DFT results

CrWN [P4/nmm]
functional: HSE12s
density of states within about 0.2 eV of the Fermi level: 0.323 states/eV per atom
shear modulus (Hill average): 194.4 GPa
Young's modulus (Hill average): 497.1 GPa
elastic constant C11: 702.5 GPa
elastic constant C12: 340.5 GPa
elastic constant C13: 175.1 GPa

VReS4 [R3m]
functional: DFT (LDA)
density of states within about 0.2 eV of the Fermi level: 0.805 states/eV per atom

HfTi3C2N2 [R3m]
functional: DFT-PBEsol
density of states within about 0.2 eV of the Fermi level: 0.320 states/eV per atom
shear modulus (Hill average): 196.0 GPa
Young's modulus (Hill average): 474.4 GPa
elastic constant C11: 528.0 GPa
elastic constant C12: 134.7 GPa
elastic constant C13: 155.8 GPa

La2BaSe3 [P-3m1]
functional: LDA+SOC
density of states within about 0.2 eV of the Fermi level: 0.491 states/eV per atom

Ti4CO5 [C2/m], (100) surface, 12.2 Å film
functional: hybrid DFT (HSE06)
density of states within about 0.2 eV of the Fermi level: 0.149 states/eV per atom

In2CAt2 [P-3m1]
functional: WC
density of states within about 0.2 eV of the Fermi level: 0.360 states/eV per atom

Sc3Ni2Ag [P4/mmm]
functional: DFT (r2SCAN)
density of states within about 0.2 eV of the Fermi level: 0.678 states/eV per atom

Ga3Co4Ge [P4/mmm], at 10 GPa
functional: DFT (r2SCAN)
density of states within about 0.2 eV of the Fermi level: 0.388 states/eV per atom
spin polarisation near the Fermi level: 42.32 %
largest spin moment on one atom: 0.729 μB

RbTlCu2F6 [I422], at 4 GPa
functional: DFT (LDA)
density of states within about 0.2 eV of the Fermi level: 0.312 states/eV per atom

GaIn2Zr3 [P4/mmm]
functional: hybrid DFT (HSE06)
density of states within about 0.2 eV of the Fermi level: 0.530 states/eV per atom
shear modulus (Hill average): 58.68 GPa
Young's modulus (Hill average): 148.5 GPa
elastic constant C11: 180.1 GPa
elastic constant C12: 68.55 GPa
elastic constant C13: 70.82 GPa

Ge4PbC3 [P3m1]
functional: DFT (r2SCAN)
density of states within about 0.2 eV of the Fermi level: 0.214 states/eV per atom

Rh3MgB [Amm2]
functional: HISS
density of states within about 0.2 eV of the Fermi level: 0.492 states/eV per atom

HgRuMo [I4mm]
functional: hybrid DFT (HSE06)
density of states within about 0.2 eV of the Fermi level: 0.579 states/eV per atom
mean Fermi velocity: 4.911 10⁵ m/s
shear modulus (Hill average): 80.47 GPa
Young's modulus (Hill average): 207.0 GPa
elastic constant C11: 306.1 GPa
elastic constant C12: 77.81 GPa

NbPt [Pmma], (100) surface, 11.5 Å film
functional: hybrid DFT (HSE06)
density of states within about 0.2 eV of the Fermi level: 0.727 states/eV per atom

Zn2Au2CaBa [P-3m1]
functional: MS-B86bl
density of states within about 0.2 eV of the Fermi level: 0.574 states/eV per atom

RhIrMo2 [Pmm2]
functional: mBEEF
density of states within about 0.2 eV of the Fermi level: 0.689 states/eV per atom
mean Fermi velocity: 5.409 10⁵ m/s

Zn2PtBaSi [I4mm], on the lattice of BaPtZn2Ge
functional: BLYP
density of states within about 0.2 eV of the Fermi level: 0.436 states/eV per atom

Al4Sr [I4/mmm]
functional: DFT (r2SCAN)
remark: doubtful
density of states within about 0.2 eV of the Fermi level: 0.383 states/eV per atom

BAl3Sb4 [R3m]
functional: DFT (r2SCAN)
density of states within about 0.2 eV of the Fermi level: 0.031 states/eV per atom

Cu2AgPt [Cmmm]
functional: DFT (r2SCAN)
density of states within about 0.2 eV of the Fermi level: 0.282 states/eV per atom
mean Fermi velocity: 7.981 10⁵ m/s
Drude plasma energy (mean over directions): 6.432 eV
resistivity times mean free path, ρλ (mean over directions): 10.91 10⁻¹⁶ Ω m²

Ag6Au2Sb [Immm]
functional: BEEF-vdW
remark: doubtful
density of states within about 0.2 eV of the Fermi level: 0.276 states/eV per atom

Sn2Ag3Au3 [P-6m2]
functional: DFT-PBEsol
density of states within about 0.2 eV of the Fermi level: 0.272 states/eV per atom

ReV [P21/m]
functional: BLYP
density of states within about 0.2 eV of the Fermi level: 0.631 states/eV per atom
mean Fermi velocity: 5.297 10⁵ m/s

Heusler SnRu2Zr
functional: rev-vdW-DF2
density of states within about 0.2 eV of the Fermi level: 0.120 states/eV per atom